Calculated properties

## half-Heusler HfCoSb, C at the Sb position (C_Sb)
r2SCAN with HSE06 band edges results
zero-phonon energy for electron capture at a centre of charge 0: 1.08 eV
lattice relaxation energy for electron capture by the 0 charge state: 0.32 eV
mean phonon energy ħω for electron capture at q = 0: 19 meV
lower limit of the Huang-Rhys parameter for electron capture at q = 0: 16.6
classical activation energy for non-radiative electron capture by a centre of charge 0: 0.44 eV
emission peak energy for radiative electron capture in charge state 0: 0.76 eV

## hexagonal perovskite Ba5Ta4O15, O vacancy defect (Vac_O), site 6i at 0.16 0.84 0.39
r2SCAN with HSE06 band edges results
remark: further charges may be stable
zero-phonon energy for hole capture at a centre of charge +1: 3.64 eV
lattice relaxation energy for hole capture by the +1 charge state: 1.27 eV
avg. phonon energy (h⁺ capture at q = +1): 58 meV
S (Huang–Rhys, lower bound) for h⁺ capture at q = +1: 21.9
classical barrier for nonradiative hole capture in charge state +1: 1.11 eV
emission peak energy for radiative hole capture in charge state +1: 2.37 eV

## devitrite (Na2Ca3Si6O16), N at the O position (N_O), site 2i at 0.28 0.02 0.54
r2SCAN with HSE06 band edges results
zero-phonon energy for electron capture at a centre of charge 0: 3.66 eV
lattice relaxation energy for electron capture by the 0 charge state: 1.38 eV
mean phonon energy ħω for electron capture at q = 0: 93 meV
lower limit of the Huang-Rhys parameter for electron capture at q = 0: 14.7
emission peak energy for radiative electron capture in charge state 0: 2.28 eV

## Sm2O2(CN2) [P-3m1, trigonal], O vacancy defect (Vac_O)
r2SCAN with HSE06 band edges results
remark: further charges may be stable
zero-phonon energy for hole capture at a centre of charge +1: 2.63 eV
lattice relaxation energy for hole capture by the +1 charge state: 1.03 eV
avg. phonon energy (h⁺ capture at q = +1): 47 meV
S (Huang–Rhys, lower bound) for h⁺ capture at q = +1: 21.8
classical barrier for nonradiative hole capture in charge state +1: 0.62 eV
emission peak energy for radiative hole capture in charge state +1: 1.60 eV